Simulation summary

ZrNi4P2 [P42/mnm]
functional: r2SCAN
vibrational Helmholtz energy A_vib at 50 K: 43 meV atom⁻¹
vibrational Helmholtz energy A_vib at 100 K: 41 meV atom⁻¹
vibrational Helmholtz energy A_vib at 200 K: 28 meV atom⁻¹
vibrational Helmholtz energy A_vib at 298 K: 6 meV atom⁻¹
vibrational Helmholtz energy A_vib at 600 K: -103 meV atom⁻¹
vibrational Helmholtz energy A_vib at 1000 K: -307 meV atom⁻¹

K3Sr(PO4)2 [C2/m]
functional: r2SCAN
potassium 3p occupation number per atom: 6.0
band center ε_3p − E_VBM of occupied K states: -11.45 eV
phosphorus 3p occupation number per atom: 1.0
band center ε_3p − E_VBM of occupied P states: -4.38 eV
oxygen 2p occupation number per atom: 5.1
band center ε_2p − E_VBM of occupied O states: -2.18 eV

SrAgTaS4 [P21/m]
functional: r²SCAN+rVV10
mass density: 4.96 g/cm^3

CsUO2(SeO3)Cl [P21/c]
functional: r2SCAN
VB1–VB2 splitting: 0.00 eV

ZnBeSe2 [Pmn21]
functional: the study of doping limits (r²SCAN, against HSE06's band edges)
Fermi-level limit for hole doping, measured upward from the top of the valence band: -0.77 eV
n-type Fermi-level limit below EC: 0.97 eV

C3H9ClSi [P21/m], +3% isotropic strain within the (100) plane
functional: HSE06+BSE
binding energy of the lowest Q = 0 exciton: 1.630 eV
excitation energy of the lowest-lying bright excitonic state: 5.902 eV
n at 589 nm including e–h interaction: 1.674

Y2O2(SeO4) [I41/acd]
functional: r2SCAN
calculated energy band gap: 3.58 eV

HfNi12Zn3 [P4/mmm]
functional: r2SCAN
total ms (with SOC): 4.38 μB per formula unit

In2Ga2AlAs5 [I-4m2]
functional: HSE06
conduction-band effective mass: 0.06 m0

Tl5GaCl8 [F-43m]
functional: r²SCAN+rVV10
E_above_hull: 70 meV atom⁻¹
atomisation energy per atom: 3.03 eV/atom
mass density: 4.72 g/cm^3
ΔHf (incl. SOC): -1.166 eV/atom

Hf3ZrTi5 [P-62m]
functional: r2SCAN
magnetic moment: 0.02 Bohr magnetons per atom

La3SnN2 [I4/mmm]
functional: M06-SX
calculated energy band gap: 0.00 eV

Ti2NbGe [P21/m]
functional: PBEsol
average volume per atom: 15.9 Å3/atom

HfZrO4 [Pc], La on Zr's site next to Sc on Hf's site, an ordered alloy
functional: r2SCAN
binding energy Eb (positive if bound) for La(Zr)^{0} + Sc(Hf)^{0} ⇌ (La(Zr)–Sc(Hf))^{0}: 0.62 eV
binding energy Eb (positive if bound) for La(Zr)^{-} + Sc(Hf)^{-} ⇌ (La(Zr)–Sc(Hf))^{2-}: -0.09 eV

V15Mn [Cmmm]
functional: r2SCAN
E_f: -0.02 eV/atom

Al2Si2O5(OH)4 [Cc]
functional: r²SCAN+rVV10
E_above_hull: 10 meV atom⁻¹
atomisation energy per atom: 5.53 eV/atom
mass density: 2.64 g/cm^3
expt.: density = 2.59 g/cm³ (dickite)

CsGaTe2 [C2/c]
functional: HSE06
remark: doubtful: it includes the strain energy of another functional's geometry
E_f: -0.86 eV/atom

Zr2Ni2AlSb [I-42d]
functional: r²SCAN + SOC
remark: The undoped crystal's own electrons and holes change the coefficient by 10 μV/K or more up to 10¹⁹ per cm³ at 600 K and up to 10²⁰ at 900 K, and the second set's often at heavier doping and lower temperature too. Those values, of which some even have their sign reversed, hang on the gap, and on giving electrons and holes the same relaxation time. HSE06 gives these bands a gap of 0.71 eV
relaxation-time-normalized electrical conductivity of the undoped crystal parallel to the a axis at 600 K: 0.028 ×10¹⁸ per Ω m s
relaxation-time-normalized electrical conductivity of the undoped crystal parallel to the a axis at 900 K: 0.46 ×10¹⁸ per Ω m s
intrinsic electrical conductivity in the c direction divided by the relaxation time at 600 K: 0.022 ×10¹⁸ per Ω m s
intrinsic electrical conductivity in the c direction divided by the relaxation time at 900 K: 0.38 ×10¹⁸ per Ω m s

MnAl2Te4(001) slab [I-42m], outermost layer a half-occupied layer of Mn, subsurface 2 Te
functional: r²SCAN+rVV10
surface energy per unit area: 0.46 J/m2

Mg3ZnIn [C2/m]
functional: r2SCAN
E_f: -0.07 eV/atom

SiBAsO6 [C2]
functional: r2SCAN
average volume per atom: 12.3 Å3/atom

Ca2Ni15Zn2 [R-3m]
functional: r2SCAN
average volume per atom: 12.6 Å3/atom

TiPdSb [Pnma]
functional: r2SCAN
calculated energy band gap: 0.00 eV

NaNiO2 [P21/c], shear strain of +3% between the [100] and [010] directions
functional: GAM
magnetic moment: 0.25 Bohr magnetons per atom